According to HSE06 + SOC, positive charge carriers (holes) in monoclinic indium niobate (space group #12) has a Seebeck coefficient at 900 K and a carrier concentration of 1e+18 cm⁻³ of 822 uV/K, a Seebeck coefficient at 900 K and a carrier concentration of 1e+19 cm⁻³ of 624 uV/K, a Seebeck coefficient at 900 K and a carrier concentration of 1e+20 cm⁻³ of 426 uV/K and a Seebeck coefficient at 900 K and a carrier concentration of 1e+21 cm⁻³ of 232 uV/K. At the PBE0 level, cubic cesium tellurium iodide (space group #225) shows a formation energy per atom of -0.90 eV/atom.